First-principles data

a-Co–Zr–B (69 at.% Co, 13 at.% Zr and 18 at.% B) was studied in r2SCAN (remark: a learned potential made the glass), where its mass density ρ_m equals 8.03 g/cm^3.